Calculated properties

Sc₁₁Ge₁₀ (I4/mmm, No. 139) by DFT (r2SCAN) → mean E_vac for a set of vacancies 0.70 eV
ScNiAl (P6̄2m, No. 189) by DFT (r2SCAN) → mean E_vac for a set of vacancies 1.55 eV